Simulation summary

Formula, Symmetry, System, Theory, Remark, Result
ordered ZnSn₀.₅Si₀.₅As₂, I4̄, "antisite Sn on the Zn sublattice, on the 2a site, fractional coordinates 0, 0, 0", r2SCAN with HSE06 band edges, -, unpaired-electron count n_unp at a net charge of +2 0.00; unpaired-electron count n_unp at a net charge of +1 1; unpaired-electron count n_unp at a net charge of 0 0.00
ordered Mg₀.₇₅Zn₀.₂₅O, Pm3̄m, +1% equibiaxial strain in (001), rigid-ion Morse (force field), -, total energy per atom referenced to zero strain 1.841 meV/atom; mean in-plane stress (negative in compression) 3.054 GPa
CeCl₆RbSc, C2/c, -, r2SCAN+U, -, energy above the convex hull 42 meV/atom; density ρ 2.63 g/cc
TiICl3, P21/m, -, r2SCAN+rVV10 shifted to the HSE06 gap, -, "E_onset (direct absorption, α = 1/μm) 2.90 eV; calculated absorption onset energy minus bandgap 0.12 eV; linear absorption coefficient (direct transitions, 589 nm) 0.00 per μm; limiting efficiency of a 0.5-micrometre-thick solar cell based on the direct absorption spectrum 5.6 %"
AsFeNPa, P4/nmm, -, DFT (r2SCAN), -, wavelength of the reflectance dip 450 nm; reflectance R(λ_dip) 34 %
CaAuAs, P63/mmc, at 300 K, DFT (r2SCAN), "metallic, and in good metals electrons carry most of the heat; the lattice part leaves out scattering by electrons, so may be too high", lattice thermal conductivity κL 1.8 W/(m·K); κ_lat without phonon-isotope scattering 1.8 W/(m·K); κph with boundary scattering for 100 nm grains 1.3 W/(m·K); lattice component of thermal diffusivity 0.99 mm²/s; CV per unit volume 1.79 MJ/(m³ K); mode-heat-capacity-weighted average anharmonic linewidth as a percentage of frequency 3.5
CaKNaS₄Si, P2₁, temperature: 300, DFT (r2SCAN), -, "lattice thermal conductivity along the most conductive direction at room temperature (BTE, r2SCAN) 0.86 W/(m·K); isotope-pure κph at room temperature, averaged over directions (BTE, r2SCAN) 0.69 W/(m·K); proportion of heat-carrying phonon scattering due to four-phonon interactions in an r2SCAN BTE calculation at room temperature 19.2 %; κ-weighted median phonon MFP (r2SCAN, BTE, 300 K) 5.2 nm; lattice contribution to the thermal conductivity along a at room temperature (Boltzmann transport, r2SCAN functional) 0.86 W/(m·K); b-axis κl at room temperature obtained by solving the BTE with the r²SCAN functional 0.49 W/(m·K)"
(1 0 1̄) ordered MgSnAs₀.₅P₁.₅ surface, C2, -, r2SCAN+rVV10, -, surface energy per unit area 1.01 J m⁻²